r2SCAN run on Cd3Zn3SSe5 (Cm) finished: conventional cell volume (24 atoms) = 603.3 Å³
HSE06 run on Rb2LiAlH6 (Fm-3m) finished: conventional cell volume (Z = 4) = 524.9 Å³
SCAN run on TaVMoRu (F-43m) finished: conventional cell volume = 237.8 Å³, number of atoms in the cell = 16
r2SCAN run on Hg12Sb (Im-3) finished: conventional cell volume (Z = 2) = 678.1 Å³
r2SCAN run on In2GaAlP4 (P-4m2) finished: conventional cell volume = 183.1 Å³, number of formula units Z = 1, volume per atom = 22.89 Å³
CHGNet 0.3.0 (machine-learned potential) run on chalcopyrite zinc germanium diarsenide (I-42d) finished: conventional cell volume = 380.4 Å³, number of atoms in the cell = 16, volume per atom = 23.77 Å³
r2SCAN+U run on Co2MnPaO6 (P1) finished: conventional cell volume (10 atoms) = 117.9 Å³
PET-OMAD-S (machine-learned potential) run on Nb2FeRuSb2 (P-4m2) finished: conventional cell volume = 108.6 Å³, number of formula units Z = 1
PET-OMat-S (machine-learned potential) run on Mn3Co4Si (I4/mmm) finished: conventional cell volume (Z = 2) = 181.7 Å³
SevenNet-l3i5 (machine-learned potential) run on lanthanum orthotantalate (LaTaO4) (Cmc2_1) finished: conventional cell volume (Z = 4) = 337.2 Å³, volume per atom = 14.05 Å³
r2SCAN run on In2GaAlAs4 (P3m1) finished: conventional cell volume = 204.8 Å³, number of formula units Z = 1, volume per atom = 25.61 Å³
r2SCAN run on Ni7Si (Fm-3m) finished: conventional cell volume = 335.7 Å³, number of formula units Z = 4